compound  symmetry  method  result
Y3Pt5Bi5  R3m  r2SCAN+rVV10  cell volume V (hexagonal axes, Z = 3) 939.5 Å³
ZrSiC2  P3m1  MACE-MPA-0+D3(BJ) (machine-learned potential)  cell volume V (Z = 2) 106.5 Å³
RhNiIn2  Fm-3m, no. 225  r2SCAN  cell volume V 254.5 Å³; number of atoms in the cell 16
Y$_3$MnNi$_8$  R3m  r2SCAN  cell volume V (hexagonal axes, 36 atoms) 521.3 Å³
Y$_4$Rh$_3$Pt$_9$  R$\bar{3}$m  r2SCAN  cell volume V (hexagonal axes, Z = 9) 2591 Å³; volume per atom 17.99 Å³
OsBC  P63mc  LDA  cell volume V (Z = 2) 50.89 Å³
CaGeTe$_2$  R$\bar{3}$m  optB86b-vdW  cell volume V (hexagonal axes) 354.2 Å³; number of formula units Z 3
tetragonal SrC2  I4/mmm  r2SCAN  cell volume V (6 atoms) 114.8 Å³